Calculated properties

- Y6WO12 in R-3: r2SCAN meta-GGA unit cell volume (hexagonal axes, 57 atoms) 770.9 Å³, volume per atom 13.53 Å³
- hexagonal LaCu2 in #191: DFT (PBEsol) unit cell volume (3 atoms) 59.39 Å³
- cubic Ru2VSi in #225: SCAN unit cell volume (Z = 4) 202.9 Å³
- trigonal GaAlSeS in #156: MACE-MPA-0+D3(BJ) (machine-learned potential) unit cell volume 92.89 Å³, number of formula units Z 1
- rhombohedral MgHfO3 in #148: r2SCAN+D3(BJ) unit cell volume (hexagonal axes) 340.5 Å³, number of atoms in the cell 30, volume per atom 11.35 Å³
- RbAlF4 in P6222: DFT (PBE) unit cell volume (Z = 3) 459.4 Å³
- CdHgS2 in R3m: DFT (PBEsol) unit cell volume (hexagonal axes) 600.6 Å³, number of formula units Z 6
- tetragonal Mg2ScPt3 in #123: MACE-MPA-0 (machine-learned potential) unit cell volume 99.41 Å³, number of atoms in the cell 6